Simulation summary

[DFT-PBEsol] D022 NbAl3, pressurized to 15 GPa: (V − V0)/V0 = -8.910 %
[DFT-PBEsol] GaBP2 in P3m1, at 6 GPa: (V − V0)/V0 = -4.793 %
[DFT-PBEsol] defect chalcopyrite CdGa2S4 in I-4, at 3 GPa: (V − V0)/V0 = -6.135 %
[DFT-r2SCAN] Ba2N in R-3m, pressurized to 1 GPa: (V − V0)/V0 = -4.492 %